Calculated properties

Task: estimate the PET-OMat-S (machine-learned potential) result for GeLi2S2Se2Sr (C2, monoclinic).
Answer: unit cell volume 370.1 Å³ and number of formula units Z 2

Q: What does MEAM (force field) give for Co2FeNi2 (C2/m, monoclinic)?
A: The unit cell volume is 112.2 Å³ and the number of atoms in the cell is 10.

Q: What does PBEsol give for KRb3Sr4Bi2As2 (Imm2)?
A: The unit cell volume is 1013 Å³, the number of formula units Z is 2 and the volume per atom is 42.21 Å³.

Q: What does PET-OMat-S+D3(BJ) (machine-learned potential) give for TeAsI (P3m1)?
A: The unit cell volume is 94.90 Å³, the number of formula units Z is 1 and the volume per atom is 31.63 Å³.

Q: What does r2SCAN give for In4Zr5 (P4/mmm, tetragonal)?
A: The unit cell volume (18 atoms) is 398.9 Å³.

Task: estimate the HSEsol result for In2P4SnZn (I-42m, tetragonal).
Answer: unit cell volume 377.4 Å³ and number of atoms in the cell 16

Task: estimate the MACE-MPA-0 (machine-learned potential) result for HfMoRhZr (P4mm, tetragonal).
Answer: unit cell volume (4 atoms) 72.25 Å³ and volume per atom 18.06 Å³

Task: estimate the PBEsol result for Mg4S3Se3Zn2 (P3m1, trigonal).
Answer: unit cell volume (Z = 1) 277.1 Å³

Q: What does PBE give for Ga4N6ScY (Cm, monoclinic)?
A: The unit cell volume (24 atoms) is 314.6 Å³.

Task: estimate the r2SCAN result for TaCo2 (C2/m) (remark: doubtful: it relaxed to a cell whose proportions differ from the given one's by over 8%).
Answer: unit cell volume 154.8 Å³ and number of formula units Z 4

Task: estimate the MACE-MPA-0 (machine-learned potential) result for LaCdPO (R-3m).
Answer: unit cell volume (hexagonal axes) 489.4 Å³ and number of atoms in the cell 24

Q: What does r²SCAN+D3(BJ)-ATM give for sphalerite (SZn)?
A: The unit cell volume (Z = 4) is 154.8 Å³.

Q: What does r2SCAN give for AlAsSeZn (R3m, rhombohedral)?
A: The unit cell volume (hexagonal axes, Z = 3) is 273.4 Å³.

Q: What does PBEsol give for bcc Cu?
A: The unit cell volume (2 atoms) is 22.80 Å³.

Q: What does r²SCAN+rVV10 give for CuGe2Sb2 (P3m1, trigonal)?
A: The unit cell volume (80 atoms) is 1840 Å³ and the volume per atom is 23.00 Å³.

Q: What does MACE-MPA-0 (machine-learned potential) give for KLaO4Zr (P4/nmm, tetragonal)?
A: The unit cell volume is 231.6 Å³ and the number of atoms in the cell is 14.

Task: estimate the PET-OMat-S (machine-learned potential) result for CaSrAl7Ge (P4mm).
Answer: unit cell volume (10 atoms) 216.2 Å³

Q: What does LDA give for BBaN3Sr2 (P4/mmm, tetragonal)?
A: The unit cell volume is 126.5 Å³ and the number of atoms in the cell is 7.

Task: estimate the MS-B86bl result for Al5Cd (P-1, triclinic).
Answer: unit cell volume 105.1 Å³ and number of formula units Z 1

Task: estimate the PBEsol result for AgAs3Mg4 (P-6m2, hexagonal).
Answer: unit cell volume 175.1 Å³, number of atoms in the cell 8 and volume per atom 21.89 Å³

Q: What does r2SCAN give for Sc2MgC (P63/mmc)?
A: The unit cell volume is 155.1 Å³ and the number of atoms in the cell is 8.

Q: What does r²SCAN+rVV10 give for rock-salt CsI?
A: The unit cell volume is 452.0 Å³ and the number of formula units Z is 4.

Q: What does r²SCAN+rVV10 give for orthorhombic antiperovskite Ca3GeO (Pnma, orthorhombic)?
A: The unit cell volume is 413.0 Å³ and the number of formula units Z is 4.

Task: estimate the LDA result for PdSe (P4_2/mmc, tetragonal).
Answer: unit cell volume (4 atoms) 83.32 Å³